Compound	Space group	Theory	Result
orthorhombic LaZnAl	Imma	r2SCAN	PDOS(EF) of lanthanum 5d orbitals per eV per atom of La 0.86; PDOS(EF) of lanthanum 4f orbitals per eV per atom of La 0.098; PDOS(EF) of zinc 3d orbitals per eV per atom of Zn 0.015; PDOS(EF) of aluminum 3p orbitals per eV per atom of Al 0.32
GdMgGa	P-62m	r2SCAN	PDOS(EF) of gadolinium 5d orbitals per eV per atom of Gd 0.20; PDOS(EF) of gadolinium 4f orbitals per eV per atom of Gd 0.010; PDOS(EF) of gallium 4s orbitals per eV per atom of Ga 0.002; PDOS(EF) of gallium 4p orbitals per eV per atom of Ga 0.10
Zr6RhPt	I4/mmm	r2SCAN	PDOS(EF) of zirconium 4d orbitals per eV per atom of Zr 0.78; PDOS(EF) of rhodium 4d orbitals per eV per atom of Rh 0.33; PDOS(EF) of platinum 5d orbitals per eV per atom of Pt 0.21
tetragonal Zr4GaGe7	I-4m2	r2SCAN	PDOS(EF) of zirconium 4d orbitals per eV per atom of Zr 0.40; PDOS(EF) of gallium 4s orbitals per eV per atom of Ga 0.011; PDOS(EF) of gallium 4p orbitals per eV per atom of Ga 0.15; PDOS(EF) of germanium 4s orbitals per eV per atom of Ge 0.018; PDOS(EF) of germanium 4p orbitals per eV per atom of Ge 0.12
Ca2PdGe2	C2/m	r2SCAN	PDOS(EF) of calcium 3d orbitals per eV per atom of Ca 0.24; PDOS(EF) of palladium 4d orbitals per eV per atom of Pd 0.24; PDOS(EF) of germanium 4s orbitals per eV per atom of Ge 0.019; PDOS(EF) of germanium 4p orbitals per eV per atom of Ge 0.44
orthorhombic Au4Al3Sn	Pmm2	r2SCAN	PDOS(EF) of gold 5d orbitals per eV per atom of Au 0.066; PDOS(EF) of aluminum 3p orbitals per eV per atom of Al 0.27; PDOS(EF) of tin 5s orbitals per eV per atom of Sn 0.078; PDOS(EF) of tin 5p orbitals per eV per atom of Sn 0.32
hexagonal Ti4AlAsN2	P-6m2	r2SCAN	PDOS(EF) of titanium 3d orbitals per eV per atom of Ti 0.75; PDOS(EF) of aluminum 3p orbitals per eV per atom of Al 0.16; PDOS(EF) of arsenic 4s orbitals per eV per atom of As 0.002; PDOS(EF) of arsenic 4p orbitals per eV per atom of As 0.12; PDOS(EF) of nitrogen 2p orbitals per eV per atom of N 0.034
tetragonal Pt5Zn4Ga	P4/mmm	r2SCAN	PDOS(EF) of platinum 5d orbitals per eV per atom of Pt 0.18; PDOS(EF) of zinc 3d orbitals per eV per atom of Zn 0.008; PDOS(EF) of gallium 4s orbitals per eV per atom of Ga 0.032; PDOS(EF) of gallium 4p orbitals per eV per atom of Ga 0.21
Pd2TiSb	P4/mmm	r2SCAN	PDOS(EF) of palladium 4d orbitals per eV per atom of Pd 0.23; PDOS(EF) of titanium 3d orbitals per eV per atom of Ti 1.16; PDOS(EF) of antimony 5s orbitals per eV per atom of Sb 0.003; PDOS(EF) of antimony 5p orbitals per eV per atom of Sb 0.12
orthorhombic diiron silicide	Pnma	r2SCAN	PDOS(EF) of iron 3d orbitals per eV per atom of Fe 0.58; PDOS(EF) of silicon 3p orbitals per eV per atom of Si 0.16
rhombohedral MnCo4Ga3	R-3m	r2SCAN	PDOS(EF) of manganese 3d orbitals per eV per atom of Mn 0.33; PDOS(EF) of cobalt 3d orbitals per eV per atom of Co 0.57; PDOS(EF) of gallium 4s orbitals per eV per atom of Ga 0.027; PDOS(EF) of gallium 4p orbitals per eV per atom of Ga 0.20
monoclinic V4Cr2Si3C3	C2/c	r2SCAN	PDOS(EF) of vanadium 3d orbitals per eV per atom of V 0.88; PDOS(EF) of chromium 3d orbitals per eV per atom of Cr 1.08; PDOS(EF) of silicon 3p orbitals per eV per atom of Si 0.12; PDOS(EF) of carbon 2p orbitals per eV per atom of C 0.067
tetragonal Pt6GaSn	P4/mmm	r2SCAN	PDOS(EF) of platinum 5d orbitals per eV per atom of Pt 0.63; PDOS(EF) of gallium 4s orbitals per eV per atom of Ga 0.002; PDOS(EF) of gallium 4p orbitals per eV per atom of Ga 0.010; PDOS(EF) of tin 5s orbitals per eV per atom of Sn 0.001; PDOS(EF) of tin 5p orbitals per eV per atom of Sn 0.011
hexagonal La5AuSn3	P63/mcm	r2SCAN	PDOS(EF) of lanthanum 5d orbitals per eV per atom of La 0.87; PDOS(EF) of lanthanum 4f orbitals per eV per atom of La 0.070; PDOS(EF) of gold 5d orbitals per eV per atom of Au 0.037; PDOS(EF) of tin 5s orbitals per eV per atom of Sn 0.012; PDOS(EF) of tin 5p orbitals per eV per atom of Sn 0.16
hexagonal lanthanum tristannide	P63/mmc	r2SCAN	PDOS(EF) of lanthanum 5d orbitals per eV per atom of La 0.64; PDOS(EF) of lanthanum 4f orbitals per eV per atom of La 0.18; PDOS(EF) of tin 5s orbitals per eV per atom of Sn 0.059; PDOS(EF) of tin 5p orbitals per eV per atom of Sn 0.36
Zr4NbPd3	P4/mmm	r2SCAN	PDOS(EF) of zirconium 4d orbitals per eV per atom of Zr 1.04; PDOS(EF) of niobium 4d orbitals per eV per atom of Nb 1.30; PDOS(EF) of palladium 4d orbitals per eV per atom of Pd 0.30
monoclinic La8CoNi2Ir	P2/m	r2SCAN	PDOS(EF) of lanthanum 5d orbitals per eV per atom of La 0.77; PDOS(EF) of lanthanum 4f orbitals per eV per atom of La 0.072; PDOS(EF) of cobalt 3d orbitals per eV per atom of Co 0.24; PDOS(EF) of nickel 3d orbitals per eV per atom of Ni 0.17; PDOS(EF) of iridium 5d orbitals per eV per atom of Ir 0.11
tetragonal Sr2MgPt3As4	P-4m2	r2SCAN	PDOS(EF) of strontium 4d orbitals per eV per atom of Sr 0.14; PDOS(EF) of platinum 5d orbitals per eV per atom of Pt 0.24; PDOS(EF) of arsenic 4s orbitals per eV per atom of As 0.022; PDOS(EF) of arsenic 4p orbitals per eV per atom of As 0.27
tetragonal SrCuAgSn2	I-4m2	r2SCAN	PDOS(EF) of strontium 4d orbitals per eV per atom of Sr 0.29; PDOS(EF) of copper 3d orbitals per eV per atom of Cu 0.11; PDOS(EF) of silver 4d orbitals per eV per atom of Ag 0.066; PDOS(EF) of tin 5s orbitals per eV per atom of Sn 0.043; PDOS(EF) of tin 5p orbitals per eV per atom of Sn 0.44
Mg2RuGa3	P63/mmc	r2SCAN	PDOS(EF) of ruthenium 4d orbitals per eV per atom of Ru 1.01; PDOS(EF) of gallium 4s orbitals per eV per atom of Ga 0.059; PDOS(EF) of gallium 4p orbitals per eV per atom of Ga 0.48
hexagonal La3PtIn3Ge2	P-62m	r2SCAN	PDOS(EF) of germanium 4p orbitals per eV per atom of Ge 0.13
monoclinic Ru2Rh4Pt3	C2/m	r2SCAN	PDOS(EF) of ruthenium 4d orbitals per eV per atom of Ru 1.16; PDOS(EF) of rhodium 4d orbitals per eV per atom of Rh 1.03; PDOS(EF) of platinum 5d orbitals per eV per atom of Pt 0.69
Sc2Ni9In	R-3m	r2SCAN	PDOS(EF) of scandium 3d orbitals per eV per atom of Sc 0.34; PDOS(EF) of nickel 3d orbitals per eV per atom of Ni 0.84; PDOS(EF) of indium 5s orbitals per eV per atom of In 0.086; PDOS(EF) of indium 5p orbitals per eV per atom of In 0.34
orthorhombic Sr8Pt2Au3	Cmmm	r2SCAN	PDOS(EF) of strontium 4d orbitals per eV per atom of Sr 0.67; PDOS(EF) of platinum 5d orbitals per eV per atom of Pt 0.086; PDOS(EF) of gold 5d orbitals per eV per atom of Au 0.030